We ran HSE06 on spinel CoFe2O4 (Fd-3m) and found that its computed minimum direct band gap is 2.43 eV.
When orthorhombic neptunium is calculated with PBEsol + spin-orbit coupling, the ωp (E ∥ a) is 2.0 eV, the plasma frequency along the b axis is 2.0 eV and the plasma energy along the c axis is 2.1 eV.
When Br6 Cs2 Mn1 Ni1 (R-3m) is calculated with r²SCAN+U+rVV10, the volume is 30 Å³ per atom.
We ran r2SCAN on Au2 In1 Pd6 (C2/m) and found that its volume-specific absorption cross-section σ_abs/V of a small sphere in H₂O (400–700 nm) is 19 μm²/μm³ and its volume-specific absorption cross-section σ_abs/V of a small sphere in H₂O (700–1350 nm) is 4.1 μm²/μm³.
When P63/m Nb3S4(11-20) on I4/mcm CsN3(100) is calculated with r²SCAN+rVV10 (remark: this method failed a lab check: work of separation), the work of interfacial separation is 0.42 J/m².
When the (001) surface of Au1 Pt1 W1 (P4/nmm) (slab thickness = 12.3 Å) is calculated with r2SCAN, the mean nearest-neighbour (NN) spacing is 2.733 Å, the vertical distance between the film's topmost and bottommost nuclei is 10.17 Å and the smallest interatomic separation is 2.703 Å.
When As3 Ni1 Sr2 (Fmmm) is calculated with r2SCAN, the volume-specific absorption cross-section σ_abs/V of a small sphere in H₂O (400–700 nm) is 17 μm²/μm³ and the volume-specific absorption cross-section σ_abs/V of a small sphere in H₂O (700–1350 nm) is 5.9 μm²/μm³.
We ran r2SCAN on YPd3Al2 (P63/mmc) and found that its hyperbolic bandwidth is 0.00 eV and its mean imaginary part of the interband dielectric function from 800 to 2500 nm is 34.
When Mg2 Ni1 O6 Sb1 (P21/m) is calculated with r²SCAN+U, the mean Bader charge on magnesium atoms is 1.77 e, the mean Bader charge on nickel atoms is 1.48 e, the mean Bader charge on antimony atoms is 3.05 e and the mean Bader charge on oxygen atoms is -1.34 e.
We ran r²SCAN+rVV10 on Cmcm ScGe(001) on Ima2 Ca2Al2O5(110) (remark: this method failed a lab check: work of separation) and found that its work of interfacial separation is 1.83 J/m².
We ran r2SCAN on Au2 Ga2 Y1 Zn2 (R-3m) and found that its optical reflectivity R at 450 nm is 48 %, its optical reflectivity R at 550 nm is 50 %, its optical reflectivity R at 633 nm is 54 % and its optical reflectivity R at 650 nm is 56 %.
When Zr3I2Br4 (P3m1) is calculated with r²SCAN+rVV10, the computed minimum direct band gap is 1.27 eV and the computed Eg (with SOC) is 0.47 eV.
When SrScO(AsO4) (C2/c) is calculated with r²SCAN + spin-orbit coupling, the magnitude of the valence-band spin splitting is 0.00 meV, the valence-band spin-splitting strength αv is 0.00 eV Å, the energy separation of the spin-split conduction bands is 0.00 meV and the conduction-band spin-splitting coefficient α is 0.00 eV Å.
When Ag1 Cd1 Li1 S1 Se3 Si1 (P1) is calculated with PBEsol, the enthalpy of formation is -0.6 eV per atom.
When C_N in N5 Si3 Y1 (P212121) (site at 0.23 0.15 0.98, multiplicity 4, Wyckoff letter a) is calculated with HSE06, the (+/0) defect level above the top of the valence band is 0.81 eV, the (+/0) defect level below the bottom of the conduction band is 4.33 eV, the (0/-) defect level above the top of the valence band is 1.61 eV and the (0/-) defect level below the bottom of the conduction band is 3.54 eV.
We ran r2SCAN on actinium oxyfluoride (R-3m) and found that its Ac–O nearest-neighbor distance is 2.50 Å and its Ac–F nearest-neighbor distance is 2.67 Å.